| formula | space group | theory | result |
|---|---|---|---|
| triclinic C11H11NO6 | P-1 | r2SCAN+rVV10 | field gradient Vzz (N) -2.40 ×10²¹ V/m²; field gradient's asymmetry (N) 0.16; quadrupole coupling size (N) 1.18 MHz; highest NQR line (N) 0.936 MHz |
| K2AgAsO4 | I-4 | r2SCAN | field gradient Vzz (O) 12.3 ×10²¹ V/m²; field gradient's asymmetry (O) 0.12; quadrupole coupling size (O) 7.62 MHz; highest NQR line (O) 2.28 MHz |
| K4US5 | I4 | r2SCAN+rVV10 | field gradient Vzz (K) 1.77 ×10²¹ V/m²; field gradient's asymmetry (K) 0.36; quadrupole coupling size (K) 2.58 MHz; highest NQR line (K) 1.32 MHz; field gradient Vzz (U) 50.5 ×10²¹ V/m²; field gradient's asymmetry (U) 0.00 |
| monoclinic CsBi(CO3)2 | C2/c | r2SCAN | field gradient Vzz (Cs) -4.50 ×10²¹ V/m²; field gradient's asymmetry (Cs) 0.21; quadrupole coupling size (Cs) 0.373 MHz; highest NQR line (Cs) 0.080 MHz; field gradient Vzz (Bi) 25.3 ×10²¹ V/m²; field gradient's asymmetry (Bi) 0.17 |